{"formula": "Sr₄BaH₁₀", "sg": "R-3m", "xc": "r2SCAN", "ab-plane hole mass [m_e]": 0.42, "c-axis hole effective mass [m_e]": 0.44}
{"formula": "Sr2Sb2O2S3", "sg": "C2/m", "xc": "r2SCAN", "valence-band hole effective mass at an angle of 14° to the reciprocal axis a* [m_e]": 0.28, "hole effective mass along b [m_e]": 0.69, "m* of holes at 14° from the c-axis [m_e]": 2.8}
{"formula": "C₁₀H₉NO₃S", "sg": "P-1", "xc": "r2SCAN+rVV10", "effective hole mass at 23 degrees from the direction perpendicular to the a–c plane [m_e]": 2.4, "hole effective mass along a direction 7° from [1−11] [m_e]": 9.5, "hole effective mass along a direction 28° from [10−1] [m_e]": 36}
{"formula": "6H-Ru₂ErBa₃O₉", "xc": "r2SCAN", "ab-plane hole mass [m_e]": 2.9}
{"formula": "Cs₂PdS₂O₈", "sg": "P-1", "xc": "r2SCAN", "hole mass along the a-axis [m_e]": 3.6}
{"formula": "RhBi₂NaO₆", "sg": "R3", "xc": "r2SCAN", "ab-plane hole mass [m_e]": 1.2, "c-axis hole effective mass [m_e]": 3.5}
{"formula": "SrRu2O6", "sg": "P-31m", "xc": "r2SCAN", "ab-plane hole mass [m_e]": 1.2, "c-axis hole effective mass [m_e]": 10}
{"formula": "ZnAcCsO₃", "sg": "P2₁/m", "xc": "r2SCAN", "hole effective mass along b [m_e]": 2.0, "m_h at 3° to the (001) plane normal [m_e]": 6.1, "valence-band hole effective mass at an angle of 3° to a [m_e]": 11}
{"formula": "Bi₂ScRbCs₂", "sg": "Ibam", "xc": "r2SCAN+rVV10", "c-axis hole effective mass [m_e]": 0.34, "hole mass along the a-axis [m_e]": 0.80, "hole effective mass along b [m_e]": 9.3}
{"formula": "Fr2LiCoF6", "sg": "C2/m", "xc": "r2SCAN+U", "hole effective mass along b [m_e]": 5.8, "valence-band hole effective mass at an angle of 9° to a [m_e]": 14, "m_h at 9° to the (001) plane normal [m_e]": 46}
{"formula": "HfCaLi₂Cl₈", "sg": "P-1", "xc": "r2SCAN+rVV10", "hole effective mass along a direction 10° from [110] [m_e]": 2.9, "hole effective mass along a direction 15° from [1−10] [m_e]": 6.3, "m_h at 11° to the (001) plane normal [m_e]": 13}
{"formula": "Pb₂Cs₃Br₄Cl₃", "sg": "Imm2", "xc": "r2SCAN+rVV10", "c-axis hole effective mass [m_e]": 0.21, "hole mass along the a-axis [m_e]": 0.27}